Calculated properties

| Formula | Space group | Theory | Result |
|---|---|---|---|
| HgCdAsBr | P2/m | r2SCAN+rVV10 | unit cell volume 234.6 Å³; number of atoms in the cell 8 |
| Pt3PdGeSi3 | Pm, No. 6 | r²SCAN | unit cell volume (8 atoms) 122.9 Å³ |
| Cu2Se3 | Fdd2 | HSE06+D3 | volume of the conventional unit cell 775.6 Å³; number of atoms in the cell 40 |
| Zn2InSbO6 | R3, No. 146 | r²SCAN | cell volume (hexagonal axes) 341.4 Å³; number of atoms in the cell 30 |
| BaGe2O5 | C2/c | GGA-PBEsol | cell volume (32 atoms) 412.9 Å³ |
| Th2P2Se | P-3m1, No. 164 | GGA-PBEsol | volume of the conventional unit cell (Z = 1) 125.2 Å³ |
| Mn2RhAuSb2 | P-4m2 | SevenNet-l3i5 (machine-learned potential) | volume of the unit cell (Z = 1) 122.9 Å³; volume per atom 20.49 Å³ |
| Cs2CdPbF6 | Fm-3m | GGA-PBEsol | volume of the unit cell 796.9 Å³; number of atoms in the cell 40; volume per atom 19.92 Å³ |
| Tl2HI2 | C2/m | r2SCAN+rVV10 | unit cell volume 675.6 Å³; number of atoms in the cell 20 |
| MnFeSnSe3 | C2/m, No. 12 | r2SCAN+rVV10 | unit cell volume (Z = 4) 613.7 Å³; volume per atom 25.57 Å³ |
| Zn2Sn2SeTe3 | R3m, No. 160 | GGA-PBEsol | volume of the conventional unit cell (hexagonal axes) 609.3 Å³; number of formula units Z 3 |
| Fe2CrMn | Fm-3m | MACE-MPA-0 (machine-learned potential) | unit-cell volume 181.0 Å³; number of formula units Z 4 |
| Al2MnNi | P4/mmm, No. 123 | GGA-PBE | cell volume 50.37 Å³; number of atoms in the cell 4 |
| VO | C2/m, No. 12 | r2SCAN+U | unit cell volume 120.1 Å³; number of atoms in the cell 12; volume per atom 10.01 Å³ |
| hcp Ir | P6_3/mmc, No. 194 | LAK | unit cell volume (2 atoms) 29.41 Å³; volume per atom 14.71 Å³ |
| Fe3Pt2Ni | P3m1, No. 156 | r²SCAN | unit cell volume (6 atoms) 79.41 Å³ |